With PET-OMat-S (machine-learned potential), we obtain for CsBe2I5 in #5 a bulk modulus B of 7 GPa.
With PBEsol+DMFT, we obtain for NiO2F in #20 a largest paramagnetic-state d-shell local moment at long times of 1.110 μ_B, a maximum equal-time d-shell moment of 1.568 μ_B and a m*/m_band of 6.078.
Calculations on ZnInGaTeS3 in P1 with r2SCAN+rVV10 yield an electric field gradient V_zz at Zn of 1.22 ×10²¹ V/m², an EFG asymmetry parameter η at the Zn site of 0.37, a magnitude of the Zn quadrupole coupling constant of 3.60 MHz, a frequency of the uppermost Zn NQR line of 1.05 MHz, an electric field gradient V_zz at In of -3.11 ×10²¹ V/m² and an EFG asymmetry parameter η at the In site of 0.04.
With r2SCAN+rVV10, we obtain for Hg3SiS2F6 in P-3m1 an EFG asymmetry parameter η at the Si site of 0.00, an electric field gradient V_zz at S of -5.79 ×10²¹ V/m², an EFG asymmetry parameter η at the S site of 0.00, a magnitude of the S quadrupole coupling constant of 9.71 MHz and a frequency of the uppermost S NQR line of 4.86 MHz.
With PBEsol+DMFT at 300 K, paramagnetic, we obtain for Ba2CoGe2O7 in #15 (double counting: following, bands: pbesol, kelvin: 300) a DMFT gap in the paramagnetic phase of 3.4 eV, a maximum persistent local magnetic moment along one axis in the paramagnetic state (DMFT) of 2.90 μ_B and a maximum DMFT instantaneous local moment √⟨m_z²⟩ of 2.89 μ_B.
Calculations on FrRbAg2Te2 in #164 (at 1.5 GPa) with HSE yield a minimum optical phonon frequency ω_min at the Γ point (imaginary modes negative) of 38.91 cm⁻¹.
With HSE, we obtain for Fe2GeS4 in #62 an ε_∞ of 6.91, a refractive index n of 2.63, a double refraction of 0.187, a reflectivity below the band gap of 0.201 and an α_e of 20.7 Å³ per formula unit.
With r²SCAN, we obtain for the (211) LaCu7O12 surface in #204 (top layer O, then LaCu3 and, on the other side, top layer O, then O and O) a mean specific surface energy of 1.41 J m⁻² and an average isotropic surface stress (positive = tensile) of -0.1 N/m.